GeRhTa (F-43m, no. 216) by r2SCAN meta-GGA => elastic constant C11 274 GPa, elastic constant C12 164 GPa, elastic constant C44 101 GPa
RaICl (Pnma) by r²SCAN+rVV10 => formation energy per atom -2.6 eV/atom
Ba2GaPd4Sb3 (P-4m2, no. 115) by r2SCAN meta-GGA => reflectivity for light of wavelength 450 nm 25 %, reflectivity for light of wavelength 550 nm 53 %, reflectivity for light of wavelength 633 nm 57 %, reflectivity for light of wavelength 650 nm 59 %
WMoSeS3 (P3m1) by r²SCAN+rVV10 => atomic volume 19 Å^3/atom
Ruddlesden-Popper F7K3Zn2 by r2SCAN meta-GGA => theoretical Eg 4.9 eV
HfMg2Sc5 (I4/mmm, no. 139) by r2SCAN meta-GGA => average Bader volume of Sc 17.2 Å3, average Bader volume of Mg 27.4 Å3, average Bader volume of Hf 49.4 Å3
F-43m GaAs(100) covered by P21/c ZnAs2(100) by r²SCAN+rVV10 => work of separation W_sep 0.701 J m-2, minimum atom–atom distance between film and substrate 2.38 Å, dipole-induced potential shift at the interface -0.550 eV
Ga2MgSe3Te (P1, no. 1) by r²SCAN+rVV10 => E above hull 23 meV atom⁻¹, energy of cohesion 3.47 eV/atom, ρ_calc 4.67 g cm⁻³, E_form (SOC) -0.823 eV/atom
Cu3Ni (100) (I4/mmm, no. 139), 5.3 Å film by r2SCAN meta-GGA => near-Fermi-level density of states (DOS, window half-width ≈ 0.2 eV) 0.627 states/eV per atom
BIrLi (Fddd, no. 70) by r2SCAN meta-GGA => bare intraband plasma frequency ħω_p 2.16 eV, lowest of the three principal unscreened plasma energies 1.82 eV, first (lowest) plasmon energy 17.95 eV, solar absorptance of an opaque sample 55 %, T_lum (film thickness 10 nm) 28 %, width of the energy range where the principal components of Re ε differ in sign 0.00 eV
AsBrHg3S4 (P63mc, no. 186) by MS2 => formation energy per atom -0.2 eV/atom
Ba2CoGe4Ni4 (C2/m, no. 12) by r2SCAN meta-GGA => Ba 5p orbital occupancy per atom 6.0, centre of gravity of the occupied Ba 5p states with respect to the Fermi energy -13.78 eV, Co 3d orbital occupancy per atom 7.7, centre of gravity of the occupied Co 3d states with respect to the Fermi energy -2.46 eV, Ni 3d orbital occupancy per atom 8.9, centre of gravity of the occupied Ni 3d states with respect to the Fermi energy -2.08 eV